First-principles data

Compound	Symmetry	Functional	Remark	Result
NiPt2Ag5	Cmmm, #65	DFT-HSE06	-	unit cell volume (Z = 2) 259.6 Å³
Ce2PtRh5B2	I4/mmm, #139	MACE-MPA-0 (machine-learned potential)	-	volume of the conventional unit cell 305.5 Å³; number of formula units Z 2
Li2SrS2	P-3m1, #164	r2SCAN+rVV10	-	cell volume 101.0 Å³; number of atoms in the cell 5
InAl3AsSb3	Pm	TM	-	cell volume V 228.5 Å³; number of formula units Z 1; volume per atom 28.56 Å³
CaTaNbRu3	I4/mmm	r2SCAN+SOC	-	cell volume V (Z = 4) 412.9 Å³
Na2TlInSeS3	R3m, #160	DFT-r2SCAN	-	unit cell volume (hexagonal axes, Z = 3) 536.2 Å³
YAgSn2S4	P2/m	DFT (LDA)	-	volume of the conventional unit cell (Z = 1) 173.0 Å³
SrMn2Bi2	P-3m1, #164	HISS	not the ground state	volume of the unit cell (Z = 1) 157.5 Å³